Sr2Ti6O13 (space group C2/m) was studied in r2SCAN+U, where its √⟨u²⟩ per Cartesian component for Sr at 0 K equals 0.048 Å, its √⟨u²⟩ per Cartesian component for Ti at 0 K equals 0.039 Å and its √⟨u²⟩ per Cartesian component for O at 0 K equals 0.058 Å.
Within DFT (r2SCAN), Ca$_3$GaN$_3$ (space group Cmcm) is found to have a √⟨u²⟩ per Cartesian component for Ca at 0 K of 0.048 Å, a √⟨u²⟩ per Cartesian component for Ga at 0 K of 0.039 Å and a √⟨u²⟩ per Cartesian component for N at 0 K of 0.060 Å.
Within r2SCAN+U, SrV$_4$O$_9$ (space group P4/n) is found to have a √⟨u²⟩ per Cartesian component for Sr at 0 K of 0.041 Å, a √⟨u²⟩ per Cartesian component for V at 0 K of 0.039 Å and a √⟨u²⟩ per Cartesian component for O at 0 K of 0.060 Å.
Within DFT (r2SCAN), VIrGe (space group F$\bar{4}$3m) is found to have a √⟨u²⟩ per Cartesian component for V at 0 K of 0.037 Å, a √⟨u²⟩ per Cartesian component for Ir at 0 K of 0.027 Å and a √⟨u²⟩ per Cartesian component for Ge at 0 K of 0.036 Å.